Computed values

[PET-MAD-S 1.6 (machine-learned potential)] KAuCdS₂ (P2/c, monoclinic) (remark: without LO-TO splitting): highest phonon wavenumber at q = 0 (without LO–TO splitting) = 338 1/cm
[DFT (PBEsol)] Li₂BaSiS₄ (I4̄2m, tetragonal), in the Li₂RaSiS₄ lattice (remark: without LO-TO splitting): highest phonon wavenumber at q = 0 (without LO–TO splitting) = 493 1/cm
[HSE06 hybrid DFT] Mg₂Cd₂HgTe₅ (R3m, rhombohedral), pressurized to 3 GPa (remark: without LO-TO splitting): highest phonon wavenumber at q = 0 (without LO–TO splitting) = 294 1/cm
[PET-OMat-S (machine-learned potential)] IrCo₂Al₄ (R3̄m, rhombohedral) (remark: without LO-TO splitting): highest phonon wavenumber at q = 0 (without LO–TO splitting) = 376 1/cm
[DFT (PBEsol)] IrPdCuGa (F-43m), +1% biaxial strain in the (001) plane (remark: without LO-TO splitting): highest phonon wavenumber at q = 0 (without LO–TO splitting) = 215 1/cm
[DFT (PBEsol)] Rb₃LaCl₆ (R3̄, rhombohedral) (remark: without LO-TO splitting): highest phonon wavenumber at q = 0 (without LO–TO splitting) = 248 1/cm
[r²SCAN+D4] pyroxene-type BiGaO₃, ε_[001] = +1.2%, uniaxial (remark: without LO-TO splitting): highest phonon wavenumber at q = 0 (without LO–TO splitting) = 744 1/cm
[DFT (PBEsol)] LaNi₂Ag₃ (P6/mmm, hexagonal) (remark: without LO-TO splitting): highest phonon wavenumber at q = 0 (without LO–TO splitting) = 270 1/cm
[r2SCAN meta-GGA] InAl₇N₅AsP₂ (Pm, monoclinic), ε_[010] = +2%, uniaxial (remark: without LO-TO splitting): highest phonon wavenumber at q = 0 (without LO–TO splitting) = 726 1/cm
[HSE06 hybrid DFT] Ba₂Sr₂P₂O (I4/mmm, tetragonal), +2% (001) biaxial strain (remark: without LO-TO splitting): highest phonon wavenumber at q = 0 (without LO–TO splitting) = 300 1/cm
[PET-OMAD-S (machine-learned potential)] CdHg₆Te₇ (R3m, rhombohedral) (remark: without LO-TO splitting): highest phonon wavenumber at q = 0 (without LO–TO splitting) = 148 1/cm
[r²SCAN+D3(BJ)] GaAl₂N₃ (Imm2, orthorhombic) (remark: without LO-TO splitting): highest phonon wavenumber at q = 0 (without LO–TO splitting) = 738 1/cm
[PET-OMat-S (machine-learned potential)] Nb3Pb2 (P4/mbm) (remark: without LO-TO splitting): highest phonon wavenumber at q = 0 (without LO–TO splitting) = 208 1/cm
[r2SCAN meta-GGA] Sr₅Nb₄O₁₅ (P3̄m1, trigonal) (remark: has imaginary modes; without LO-TO splitting): highest phonon wavenumber at q = 0 (without LO–TO splitting) = 876 1/cm
[vdW-DF] MoNi₂ (Fd3̄m, cubic) (remark: without LO-TO splitting): highest phonon wavenumber at q = 0 (without LO–TO splitting) = 349 1/cm
[PET-MAD-S 1.6 (machine-learned potential)] Au3PSe4 (Pmn21) (remark: without LO-TO splitting): highest phonon wavenumber at q = 0 (without LO–TO splitting) = 373 1/cm